Simulation summary

Task: estimate the DFT-r2SCAN result for LiSnS₂ (lithium tin sulfide) (R-3m).
Answer: shear modulus 31.7 GPa, elastic modulus (E) 78.7 GPa, transverse contraction ratio 0.24, density ρ 4.05 g/cm³, B 50.2 GPa and elastic anisotropy (universal index) 0.06

Task: estimate the r²SCAN+rVV10 result for HgTaHS2 (R3m).
Answer: heat of formation -0.79 eV atom⁻¹

Task: estimate the r²SCAN+rVV10 with HSE06 band edges result for trigonal BaZnO₂ (0001) with an orthorhombic Pd₂B (101) overlayer (remark: this method failed a lab check: a barrier's change between two metals on one substrate).
Answer: n-type Schottky barrier 1.95 eV and p-type Schottky barrier 2.03 eV

Task: estimate the DFT-HSE06 result for C₁₉H₁₇BrO₂ (P2₁).
Answer: calculated energy gap 4.14 eV

Q: What does DFT-HSE06 give for MgMnCm2O6 (P21/c)?
A: The calculated minimum vertical gap between the valence and conduction bands is 3.87 eV and the calculated Eg (with SOC) is 3.32 eV.

Q: What does DFT-r2SCAN give for NiW₂O₆ (nickel tungsten oxide) (P2₁/c)?
A: The net spin moment is 0.00 Bohr magnetons per atom.

Task: estimate the DFT-HSE06 result for RbZn₂AlS₄ (rubidium zinc aluminum sulfide) (I-42m).
Answer: calculated smallest direct gap 2.533 eV

Task: estimate the r²SCAN+rVV10 result for rhombohedral RbNdS₂ (10-14) deposited on half-Heusler YNiSb (110).
Answer: work of separation W_sep 0.774 J/m², minimum distance across the interface d_min 2.74 Å and interfacial dipole -0.774 eV